Computed values

NaV3Br8 [R-3m] was studied in r²SCAN+U+rVV10, where its number of 3d electrons per vanadium atom in filled states equals 3.6, its occupied V 3d band center relative to the Fermi level equals -1.44 eV, its number of 4p electrons per bromine atom in filled states equals 5.5 and its occupied Br 4p band center relative to the Fermi level equals -3.07 eV.

Within r²SCAN+rVV10, Ca3GaSb3 [Cmce, no. 64] is found to have a number of 4s electrons per gallium atom in filled states of 1.2, a normalized first moment of the occupied Ga 4s projected density of states about the VBM of -7.56 eV, a number of 4p electrons per gallium atom in filled states of 2.3, a number of 5s electrons per antimony atom in filled states of 1.7, a normalized first moment of the occupied Sb 5s projected density of states about the VBM of -8.88 eV and a number of 5p electrons per antimony atom in filled states of 4.4.